| Formula | Space group | System | Method | Remark | Result | experiment |
|---|---|---|---|---|---|---|
| Co4FeZr | F-43m, cubic | - | DFT-HSE06 | - | electronic DOS in a window of about ±0.2 eV centered on the Fermi energy 0.339 states/eV per atom; spin polarization near EF 6.17 %; maximum spin magnetic moment on a single atom 3.292 μB | - |
| NiPdPtMo (110) | P4mm, tetragonal | slab thickness = 5.7 Å | EV93 | - | electronic DOS in a window of about ±0.2 eV centered on the Fermi energy 1.008 states/eV per atom | - |
| Ag5Cu3 | P2/m | - | r²SCAN+SOC | - | electronic DOS in a window of about ±0.2 eV centered on the Fermi energy 0.298 states/eV per atom | - |
| BiPbAg4 | F-43m, cubic | - | r²SCAN+SOC | - | electronic DOS in a window of about ±0.2 eV centered on the Fermi energy 0.367 states/eV per atom | - |
| GaZn3Pd2Sc3 | P-6, hexagonal | - | DFT-HSE06 | doubtful | electronic DOS in a window of about ±0.2 eV centered on the Fermi energy 0.437 states/eV per atom | - |
| Al3CuRh2 | P4/mmm, tetragonal | - | LAK | - | electronic DOS in a window of about ±0.2 eV centered on the Fermi energy 0.228 states/eV per atom | - |
| Fe3Al | Fm-3m | -1.2% uniaxial strain along [111] | DFT-r2SCAN | - | electronic DOS in a window of about ±0.2 eV centered on the Fermi energy 0.906 states/eV per atom; Fermi-surface average of vF 3.070 10⁵ m/s; spin polarization near EF -63.06 %; maximum spin magnetic moment on a single atom 2.648 μB | unstrained Fe3Al (Fm-3m): ordered moment 2.14 μB (for Fe, Fe I site) |
| ScInTe2 | - | (10-10) film, about 11 Å thick (on the ordered crystal's own axes) | DFT-r2SCAN | - | electronic DOS in a window of about ±0.2 eV centered on the Fermi energy 0.296 states/eV per atom | - |
| VNbB6 | Cm, monoclinic | with the lattice vectors of MnVB6 | TPSS | - | electronic DOS in a window of about ±0.2 eV centered on the Fermi energy 0.145 states/eV per atom | - |
| ordered Hf0.5Ti0.5SeTe | Pm, monoclinic | +1.5% equibiaxial strain in (100) | DFT (LDA) | - | electronic DOS in a window of about ±0.2 eV centered on the Fermi energy 0.346 states/eV per atom | - |
| SrMg2Rh | R3m | - | WC | - | electronic DOS in a window of about ±0.2 eV centered on the Fermi energy 0.487 states/eV per atom; Fermi-surface average of vF 5.137 10⁵ m/s | - |
| ordered Zr0.8Ti0.2Mg | P4/mmm, tetragonal | - | r²SCAN+rVV10 | - | electronic DOS in a window of about ±0.2 eV centered on the Fermi energy 0.604 states/eV per atom | - |
| MoNb2TaP4 | P3m1, trigonal | - | DFT-r2SCAN | - | electronic DOS in a window of about ±0.2 eV centered on the Fermi energy 0.326 states/eV per atom | - |
| GaCoRuTa (110) | F-43m, cubic | slab thickness = 8.5 Å | DFT-r2SCAN | - | electronic DOS in a window of about ±0.2 eV centered on the Fermi energy 0.574 states/eV per atom; spin polarization near EF 8.60 %; maximum spin magnetic moment on a single atom 1.169 μB | - |
| Bi2Fe (101) | I4/mcm, tetragonal | slab thickness = 4.4 Å | DFT-PBEsol | - | electronic DOS in a window of about ±0.2 eV centered on the Fermi energy 0.936 states/eV per atom; spin polarization near EF -36.29 % | - |
| PtRh2 (100) | Pnma, orthorhombic | slab thickness = 8.1 Å | DFT-PBEsol | - | electronic DOS in a window of about ±0.2 eV centered on the Fermi energy 1.929 states/eV per atom | - |
| Mo3V (110) | Fm-3m, cubic | slab thickness = 8.7 Å | r²SCAN+SOC | doubtful | electronic DOS in a window of about ±0.2 eV centered on the Fermi energy 0.728 states/eV per atom | - |
| TiVSi4 (110) | F222, orthorhombic | slab thickness = 8.1 Å | DFT-PBEsol | - | electronic DOS in a window of about ±0.2 eV centered on the Fermi energy 0.645 states/eV per atom | - |
| Ta2ZrC3 | Immm, orthorhombic | - | TM | - | electronic DOS in a window of about ±0.2 eV centered on the Fermi energy 0.287 states/eV per atom | - |
| AgPd2W | P4/mmm, tetragonal | - | DFT (LDA) | - | electronic DOS in a window of about ±0.2 eV centered on the Fermi energy 0.500 states/eV per atom; Fermi-surface average of vF 5.837 10⁵ m/s | - |
| Au4Ge | I4/m, tetragonal | with the lattice vectors of Au4Sn | r²SCAN+SOC | - | electronic DOS in a window of about ±0.2 eV centered on the Fermi energy 0.349 states/eV per atom | - |
| CuNb6AsP | P-6, hexagonal | -1.2% equibiaxial strain in (0001) | optB88-vdW | - | electronic DOS in a window of about ±0.2 eV centered on the Fermi energy 0.863 states/eV per atom | - |
| Al2Zr2Sc4ON | I4/mmm, tetragonal | with the lattice vectors of Sc4Zr2In2ON | DFT-PBEsol | - | electronic DOS in a window of about ±0.2 eV centered on the Fermi energy 0.674 states/eV per atom | - |
| hexagonal Mn3Ge | P6_3/mmc, hexagonal | -2.25% axial strain in the [0001] direction | AM05 | - | electronic DOS in a window of about ±0.2 eV centered on the Fermi energy 1.237 states/eV per atom; spin polarization near EF -4.34 %; maximum spin magnetic moment on a single atom 2.916 μB | unstrained Mn3Ge (hexagonal, P63/mmc): ordered moment 2 μB (for Mn, neutron diffraction) |
| ordered Sc2Zn0.5Cd0.5Ga | P4/mmm, tetragonal | - | r²SCAN-L | - | electronic DOS in a window of about ±0.2 eV centered on the Fermi energy 0.698 states/eV per atom | - |
| ZrSn2Se4Te2 | P3m1 | - | HSE06+D3(BJ) | - | electronic DOS in a window of about ±0.2 eV centered on the Fermi energy 0.086 states/eV per atom | - |
| CuSnCd2O4 | Imm2, orthorhombic | - | r²SCAN+D3(BJ) | - | electronic DOS in a window of about ±0.2 eV centered on the Fermi energy 0.234 states/eV per atom | - |
| V2TiSe4Te2 | P-6m2 | - | mBEEF | - | electronic DOS in a window of about ±0.2 eV centered on the Fermi energy 0.513 states/eV per atom; spin polarization near EF 60.14 %; maximum spin magnetic moment on a single atom 1.402 μB | - |
| Cu4PdSr | P-6m2, hexagonal | - | GAM | - | electronic DOS in a window of about ±0.2 eV centered on the Fermi energy 0.312 states/eV per atom | - |
| ZrTa2Mo2C5 | C2/m | +3% biaxial strain in the (100) plane | DFT-r2SCAN | - | electronic DOS in a window of about ±0.2 eV centered on the Fermi energy 0.225 states/eV per atom; strain-induced change in total energy 35.38 meV per atom; ⟨σ∥⟩ (tension positive) 15.81 GPa | - |
| AlIrZr | P-62m, hexagonal | - | DFT-r2SCAN | - | electronic DOS in a window of about ±0.2 eV centered on the Fermi energy 0.510 states/eV per atom | - |
| LiMgPtAs | F-43m | - | TM | - | electronic DOS in a window of about ±0.2 eV centered on the Fermi energy 0.137 states/eV per atom | - |